Computed values

compound & space group & case & functional & result \\
\hline
β-La2WO6 & P212121 & (100) surface, ending in half a plane of La4O2 over 4 O, from the bulk band edges & HSE06 hybrid DFT & surface ionization potential 6.42 eV \\
Na4P2S6 & C2/m, no. 12 & - & r2SCAN meta-GGA & electron effective mass along a direction 30° from the reciprocal axis c* 0.51 m₀; conduction-band effective mass along b 0.55 m₀; electron mass 30° off the a-axis 2.0 m₀ \\